## KAg3Cl4 (I-42m, no. 121)
r²SCAN+rVV10 results
shortest Ag–Cl bond length: 2.57 Å
shortest K–Cl bond length: 3.12 Å

## Zr2Co3Ga (P63/mmc, no. 194)
DFT-r2SCAN results
minimum Co–Co interatomic distance: 2.38 Å
shortest Co–Ga bond length: 2.55 Å
shortest Zr–Co bond length: 2.89 Å

## FeTi4S8 (C2/m, no. 12)
DFT-r2SCAN results
shortest Ti–S bond length: 2.40 Å
shortest Fe–S bond length: 2.45 Å

## Ca2Pd4AgSn3 (P-4m2, no. 115)
DFT-r2SCAN results
shortest Pd–Sn bond length: 2.58 Å
shortest Pd–Ag bond length: 2.72 Å
shortest Ca–Pd bond length: 3.31 Å